Simulation summary

LiLa7Ni8O16(O2)8 in P1 was studied in r²SCAN+U, where its unit cell volume (48 atoms) equals 624.0 Å³. Ta3Ga4 in Immm was studied in r2SCAN meta-GGA, where its unit cell volume (Z = 2) equals 225.1 Å³. HfMoO4 in C2/m was studied in r²SCAN+U, where its unit cell volume (Z = 2) equals 145.6 Å³. tetragonal TlInTe2 was studied in r²SCAN+rVV10, where its unit cell volume equals 524.6 Å³ and its number of formula units Z equals 4. Within r2SCAN meta-GGA, Ba2MgAg6In in C2/m is found to have a unit cell volume of 545.0 Å³ and a number of formula units Z of 2. Within r2SCAN meta-GGA, BeZn3SeTeS2 in Pmm2 is found to have a unit cell volume of 167.5 Å³ and a number of formula units Z of 1. Within r2SCAN meta-GGA, Er2Th3Mg3 in Im-3m is found to have a unit cell volume (Z = 4) of 942.7 Å³. Within PET-OMat-S+D3(BJ) (machine-learned potential), RbLiSe in P-6m2 is found to have a unit cell volume (3 atoms) of 81.39 Å³. CdSnSe2 in P4/mmm was studied in SevenNet-0 (machine-learned potential), where its unit cell volume equals 102.5 Å³ and its number of atoms in the cell equals 4. Within DFT (PBEsol), CaAuAs in P63mc is found to have a unit cell volume of 130.9 Å³, a number of atoms in the cell of 6 and a volume per atom of 21.81 Å³. LiNi2Si in Fm-3m was studied in PET-MAD-S 1.6 (machine-learned potential), where its unit cell volume (Z = 4) equals 165.0 Å³ and its volume per atom equals 10.31 Å³. Pt2S3 in R-3m was studied in rev-vdW-DF2, where its unit cell volume (hexagonal axes) equals 537.6 Å³ and its number of atoms in the cell equals 30. GdP5 in P21/m was studied in r2SCAN meta-GGA, where its unit cell volume equals 248.9 Å³ and its number of atoms in the cell equals 12. In3Sn2As3 in R3m was studied in r²SCAN+rVV10, where its unit cell volume (hexagonal axes) equals 716.4 Å³ and its number of formula units Z equals 3. Within HISS, Sr2TiPbO6 in C2/m is found to have a unit cell volume of 258.1 Å³ and a number of atoms in the cell of 20. Within r2SCAN meta-GGA, Nb5Co in Cmmm is found to have a unit cell volume of 199.8 Å³ and a number of formula units Z of 2. Within vdW-DF-cx, ScPdAg in Cmcm is found to have a unit cell volume of 206.0 Å³ and a number of atoms in the cell of 12. InAsO3 in Pnma was studied in r2SCAN meta-GGA, where its unit cell volume equals 250.6 Å³ and its number of atoms in the cell equals 20. Within r2SCAN meta-GGA, Ba2Co2P2N in C2/m is found to have a unit cell volume of 271.6 Å³ and a number of formula units Z of 2. Within revPBE0, Sn3Pb2SeTe4 in C2/m is found to have a unit cell volume (20 atoms) of 653.8 Å³. Within revPBE+D3, B2 ScPt in Pm-3m is found to have a unit cell volume of 34.02 Å³, a number of formula units Z of 1 and a volume per atom of 17.01 Å³. Within r2SCAN meta-GGA, Li2PbGeSe4 in I-42m is found to have a unit cell volume (16 atoms) of 384.0 Å³ and a volume per atom of 24.00 Å³. Within r2SCAN meta-GGA, LaMo6S8 in R-3 is found to have a unit cell volume (hexagonal axes, Z = 3) of 846.4 Å³ and a volume per atom of 18.81 Å³. Within MACE-MPA-0 (machine-learned potential), MgZnO2 in P3m1 is found to have a unit cell volume of 49.04 Å³ and a number of formula units Z of 1.